compound & symmetry & functional & result \\
\hline
tetragonal V$_{3}$Mg$_{2}$Ca$_{3}$O$_{12}$ & I4$_{1}$/acd & r2SCAN+U & effective valence band density of states (300 K) 2.4e+20 per cm³; splitting between the top valence band and the next same-spin band 0.00 eV; separation of the valence-band edges of the two spin channels 2.91 eV \\
GdBiV2O8 & I-4m2 & r2SCAN & effective valence band density of states (300 K) 8.2e+19 per cm³; splitting between the top valence band and the next same-spin band 0.48 eV; separation of the valence-band edges of the two spin channels 0.01 eV \\
orthorhombic CrTlLi$_{2}$F$_{8}$ & Cmmm & r2SCAN+U & effective valence band density of states (300 K) 9.2e+20 per cm³; splitting between the top valence band and the next same-spin band 0.00 eV; separation of the valence-band edges of the two spin channels 1.89 eV \\
orthorhombic CrZnMg$_{14}$O$_{16}$ & Pmmm & r2SCAN+U & effective valence band density of states (300 K) 6.7e+19 per cm³; splitting between the top valence band and the next same-spin band 1.54 eV \\
Ce2H4S & R-3m & r2SCAN & effective valence band density of states (300 K) 3.9e+20 per cm³; splitting between the top valence band and the next same-spin band 0.00 eV; separation of the valence-band edges of the two spin channels 1.47 eV \\
trigonal Ni$_{4}$B$_{2}$S$_{6}$O$_{25}$ & P-3 & r2SCAN+U & effective valence band density of states (300 K) 7.7e+20 per cm³; splitting between the top valence band and the next same-spin band 0.00 eV; separation of the valence-band edges of the two spin channels 0.17 eV \\
CeOF & P4/nmm & r2SCAN+U & effective valence band density of states (300 K) 9.7e+20 per cm³; splitting between the top valence band and the next same-spin band 0.01 eV \\
triclinic Nb$_{8}$Li$_{7}$O$_{24}$ & P1 & r2SCAN & effective valence band density of states (300 K) 3.4e+20 per cm³; splitting between the top valence band and the next same-spin band 0.02 eV; separation of the valence-band edges of the two spin channels 0.01 eV \\
triclinic C$_{44}$H$_{28}$LiN$_{4}$ & P-1 & r2SCAN+rVV10 & effective valence band density of states (300 K) 5.7e+20 per cm³; splitting between the top valence band and the next same-spin band 0.00 eV \\
monoclinic MnCaRbCl$_{5}$ & C2/c & r2SCAN+U+rVV10 & effective valence band density of states (300 K) 4.9e+19 per cm³; splitting between the top valence band and the next same-spin band 0.07 eV; separation of the valence-band edges of the two spin channels 0.73 eV \\
orthorhombic NpUMn$_{2}$O$_{8}$ & Cmmm & r2SCAN+U & effective valence band density of states (300 K) 2.2e+19 per cm³; splitting between the top valence band and the next same-spin band 0.47 eV; separation of the valence-band edges of the two spin channels 1.52 eV \\
AgV(SO4)2 & R-3 & r2SCAN+U & effective valence band density of states (300 K) 4.7e+20 per cm³; splitting between the top valence band and the next same-spin band 0.12 eV; separation of the valence-band edges of the two spin channels 0.81 eV \\
monoclinic NpRb$_{3}$Ge$_{2}$O$_{8}$ & C2/m & r2SCAN & effective valence band density of states (300 K) 3.1e+20 per cm³; splitting between the top valence band and the next same-spin band 0.41 eV; separation of the valence-band edges of the two spin channels 0.96 eV \\
triclinic WLiF$_{6}$ & P-1 & r2SCAN+U & effective valence band density of states (300 K) 5.6e+20 per cm³ \\
AgMnF4·4H2O & P21/m & r2SCAN+U+rVV10 & effective valence band density of states (300 K) 7.5e+20 per cm³; splitting between the top valence band and the next same-spin band 0.34 eV; separation of the valence-band edges of the two spin channels 0.01 eV \\
triclinic NpSe$_{4}$Br$_{6}$ & P-1 & r2SCAN+rVV10 & effective valence band density of states (300 K) 3.5e+19 per cm³; splitting between the top valence band and the next same-spin band 0.18 eV; separation of the valence-band edges of the two spin channels 0.46 eV \\
monoclinic VTl$_{2}$KF$_{6}$ & P2$_{1}$/c & r2SCAN+U & effective valence band density of states (300 K) 1.1e+21 per cm³; splitting between the top valence band and the next same-spin band 0.00 eV; separation of the valence-band edges of the two spin channels 2.30 eV \\
rhombohedral Np$_{3}$AgLi$_{2}$S$_{8}$ & R3m & r2SCAN & effective valence band density of states (300 K) 8.5e+19 per cm³; splitting between the top valence band and the next same-spin band 0.00 eV; separation of the valence-band edges of the two spin channels 0.49 eV \\
monoclinic Pu$_{2}$CeSr$_{3}$N$_{6}$ & C2/m & r2SCAN & effective valence band density of states (300 K) 5.2e+19 per cm³; splitting between the top valence band and the next same-spin band 0.08 eV; separation of the valence-band edges of the two spin channels 0.92 eV \\
Ag3MnF6 & P21/c & r2SCAN+U & effective valence band density of states (300 K) 4.3e+19 per cm³; splitting between the top valence band and the next same-spin band 0.09 eV; separation of the valence-band edges of the two spin channels 0.51 eV \\
tetragonal NiRbFr$_{2}$F$_{6}$ & I4/mmm & r2SCAN+U & effective valence band density of states (300 K) 5.1e+20 per cm³; splitting between the top valence band and the next same-spin band 0.78 eV; separation of the valence-band edges of the two spin channels 0.72 eV \\
orthorhombic GdFe(CN)$_{6}$·4H$_{2}$O & Cmcm & r2SCAN+rVV10 & effective valence band density of states (300 K) 1.6e+20 per cm³; splitting between the top valence band and the next same-spin band 0.00 eV; separation of the valence-band edges of the two spin channels 0.57 eV \\
trigonal PuLi$_{2}$Br$_{6}$ & P-31m & r2SCAN+rVV10 & effective valence band density of states (300 K) 4e+19 per cm³; splitting between the top valence band and the next same-spin band 0.23 eV; separation of the valence-band edges of the two spin channels 0.48 eV \\